First-principles data

B8SbAs7 (space group F-43m); r2SCAN; unit cell volume (64 atoms) 910.7 Å³